First-principles data

Ca2ZrN2 (P-3m1) / PBEsol with the coupling to phonons / electronic heat capacity coefficient γel 5.02 mJ/(mol K²)